Computed values

PBEsol+DMFT gives Co2RhMgC (#123) an electronic heat capacity coefficient γ of 21.735 mJ/(mol K²).

PBEsol+DMFT gives Mn2Zr (#227) an electronic heat capacity coefficient γ of 40.38 mJ/(mol K²).

DFT (r2SCAN) predicts that PtSn with Zn on 1 of 10 Pt sites and In on 3 of 10 Sn sites has a volume change on forming from the elements of -3.70 %, a heat of formation of -0.606 eV/atom and an energy above competing phases of 0.037 eV/atom.

DFT (r2SCAN) gives Cu6Sn5 with Pd on 2 of 12 Cu sites a volume change on forming from the elements of -6.15 %, a heat of formation of -0.142 eV/atom and an energy above competing phases of 0.00103 eV/atom.

r²SCAN+rVV10 gives HfPu3K4Te8 (#166) an energy above hull of 2 meV/atom, a cohesive energy of 3.96 eV/atom, a states at Fermi level of 0.53 per eV per atom, an unenhanced Sommerfeld coefficient of 20.0 mJ/(mol K²), a density of 6.12 g/cm³ and a formation energy with spin-orbit coupling of -1.331 eV/atom.

DFT (r2SCAN) predicts that IrMn2 (#62) has a cohesive energy of 4.89 eV/atom, a states at Fermi level of 0.65 per eV per atom, an unenhanced Sommerfeld coefficient of 4.62 mJ/(mol K²), a density of 11.85 g/cm³ and a formation energy with spin-orbit coupling of -0.359 eV/atom.

DFT (r2SCAN) predicts that Ga3CuAs2Se2 (#115) has a vibrational entropy (50 K) of 32.0 J/(mol K), a vibrational entropy (100 K) of 96.0 J/(mol K), a vibrational entropy (200 K) of 201.6 J/(mol K), a vibrational entropy (298 K) of 273.6 J/(mol K), a vibrational entropy (600 K) of 408.8 J/(mol K) and a vibrational entropy (1000 K) of 509.6 J/(mol K).

DFT (r2SCAN) predicts that InZnHo (#194) has an energy above hull of 0.0 meV/atom, a states at Fermi level of 0.58 per eV per atom, an unenhanced Sommerfeld coefficient of 4.11 mJ/(mol K²) and a density of 8.64 g/cm³.

PBEsol+DMFT gives Cu5Pt4Co3 (#156) an electronic heat capacity coefficient γ of 122.5 mJ/(mol K²).

DFT (r2SCAN) gives K2Si4O9 (#176) an isochoric heat capacity (50 K) of 36 J/(mol K), an isochoric heat capacity (100 K) of 96 J/(mol K), an isochoric heat capacity (200 K) of 183 J/(mol K), an isochoric heat capacity (298 K) of 242 J/(mol K), an isochoric heat capacity (600 K) of 324 J/(mol K) and an isochoric heat capacity (1000 K) of 354 J/(mol K). In the lab, K2Si4O9 (A) shows a heat capacity of 71.877 cal/(mol K) (298 K).

r²SCAN, harmonic, at constant volume predicts that LiHf2Ta3P6 (P63/mcm) has a harmonic heat capacity at 298 K by r2SCAN of 263 J/(mol K).

PBEsol+DMFT predicts that Cu2AgO4 (#10) has an electronic heat capacity coefficient γ of 9.065 mJ/(mol K²).

DFT (r2SCAN) gives Au2Ca (#74) a vibrational entropy (50 K) of 31.5 J/(mol K), a vibrational entropy (100 K) of 67.5 J/(mol K), a vibrational entropy (200 K) of 114.0 J/(mol K), a vibrational entropy (298 K) of 142.8 J/(mol K), a vibrational entropy (600 K) of 194.7 J/(mol K) and a vibrational entropy (1000 K) of 232.8 J/(mol K).

PBEsol+DMFT predicts that IrVO4 (#65) has an electronic heat capacity coefficient γ of 30.708 mJ/(mol K²).

PBEsol+DMFT predicts that NiCuP (#216) has an electronic heat capacity coefficient γ of 4.866 mJ/(mol K²).

DFT (r2SCAN) gives BiZnP14 (#62) a cohesive energy of 3.23 eV/atom, a states at Fermi level of 0.23 per eV per atom, an unenhanced Sommerfeld coefficient of 8.6 mJ/(mol K²), a density of 3.46 g/cm³ and a formation energy with spin-orbit coupling of -0.029 eV/atom.

DFT-PBEsol gives Mg2CaSbAs (#156) an entropy at 298.15 K of 167.80 J/(mol K).

DFT (r2SCAN) gives AlB2-type HfB2 (#191) a specific heat at 300 K of 0.245 J/(g K) and an electrons part of heat capacity of 0.3 J/(mol K).

DFT (r2SCAN) predicts that Hf3GaN2 (#194) has an energy above hull of 52 meV/atom, a cohesive energy of 6.68 eV/atom, a states at Fermi level of 0.36 per eV per atom, an unenhanced Sommerfeld coefficient of 5.10 mJ/(mol K²), a density of 12.44 g/cm³ and a formation energy with spin-orbit coupling of -1.425 eV/atom.

PET-OMAD-S (machine-learned potential) gives Mg3BN3 (#123) (at 10 GPa) a lowest optical phonon at the zone centre (negative if imaginary) of 157.1 cm⁻¹, a mean linear thermal expansion coefficient at 300 K of 6.229 10⁻⁶/K, a thermal expansion coefficient across the c axis at 300 K of 7.853 10⁻⁶/K, a thermal expansion coefficient along the c axis at 300 K of 2.982 10⁻⁶/K, a mean Grüneisen parameter at 300 K of 1.066 and a heat capacity at constant pressure at 300 K of 119.42 J/(mol K).

PBEsol+DMFT gives Ti4AlCNO (Imm2) an electronic heat capacity coefficient γ of 4.632 mJ/(mol K²).

DFT (r2SCAN) gives VCuZn (I4mm) an energy above hull of 21 meV/atom, a cohesive energy of 3.40 eV/atom, a states at Fermi level of 0.42 per eV per atom, an unenhanced Sommerfeld coefficient of 3.00 mJ/(mol K²) and a density of 7.62 g/cm³.

DFT (r2SCAN) predicts that Sc2Co5Zn5 (Pmmm) has an energy above hull of 94 meV/atom, a cohesive energy of 3.38 eV/atom, a states at Fermi level of 0.50 per eV per atom, an unenhanced Sommerfeld coefficient of 14.2 mJ/(mol K²) and a density of 6.95 g/cm³.

PET-OMAD-S (machine-learned potential) predicts that Sc3BSn (Pm-3m) has a mean linear thermal expansion coefficient at 300 K of 8.455 10⁻⁶/K, a mean Grüneisen parameter at 300 K of 1.148, a heat capacity at constant pressure at 300 K of 109.95 J/(mol K) and an entropy at 298.15 K of 138.85 J/(mol K).